DFT results

At the PBE level, LaPdSi2 (space group Cmcm) shows a conventional cell volume of 317.4 Å³, a number of formula units Z of 4 and a volume per atom of 19.84 Å³.